First-principles data

Compound; Space group; System; Method; Remark; Defect formation enthalpy with the Fermi energy at midgap [eV]
α-PbO; P4/nmm; Pb vacancy, in the growth that favours it most; r²SCAN+rVV10 with HSE06 band edges; further charges may be stable; 1.90
C32H22F10N2O6; P-1; H vacancy, site 2i at 0.26 0.74 0.36, in equilibrium with the phases into which the crystal would decompose; r²SCAN+rVV10 with HSE06 band edges; further charges may be stable; 1.01
Ca3S2Se; P-3m1, #164; N_Se, in the growth that favours it most; r²SCAN with HSE06 band edges; -; 1.42
BO3SbSr3; P6_3/mmc, #194; V_Sb, in the growth that favours it most; r²SCAN with HSE06 band edges; -; 1.50
Mg5O6Zn; C2/m, #12; Cl_O, site 8j at 0.25 0.17 0.25, in the growth that favours it most; r²SCAN with HSE06 band edges; -; 2.78
CaV2O6 (calcium metavanadate); C2/m, #12; Vac_O, site 4i at 0.09 0 0.73, in the growth that favours it most; r²SCAN with HSE06 band edges; further charges may be stable; 1.40
chalcopyrite MgSiP2; I-42d; P vacancy, in the growth that favours it most; r²SCAN with HSE06 band edges; -; 2.62
ZnSeO3 (zinc selenite); Pnma, #62; O_i, in the growth that favours it most; r²SCAN with HSE06 band edges; further charges may be stable; 2.69
Cu2Se3Ti; C2/m, #12; Se_i, in the growth that favours it most; r²SCAN with HSE06 band edges; further charges may be stable; 2.39
wurtzstannite Cu2GeHgS4; -; V_Ge, in the growth that favours it most; r²SCAN with HSE06 band edges; further charges may be stable; 3.12
Al7BN8; Cm, #8; Be_B, in the growth that favours it most; r²SCAN with HSE06 band edges; further charges may be stable; -1.39
Al4GaP5; Imm2, #44; Si_Ga, in the growth that favours it most; r²SCAN with HSE06 band edges; -; -0.10
N2O3Zr3; Cm, #8; N_i, in the growth that favours it most; r²SCAN with HSE06 band edges; further charges may be stable; 3.02
Li3NbO4; P2/c; interstitial O, in the growth that favours it most; r²SCAN with HSE06 band edges; -; 2.51
AsInSe3; Cmc2_1, #36; V_As, in the growth that favours it most; r²SCAN+rVV10 with HSE06 band edges; further charges may be stable; 0.83
GaIn3O6; Ia-3, #206; Co_Ga, in the growth that favours it most; r²SCAN with HSE06 band edges; -; 0.55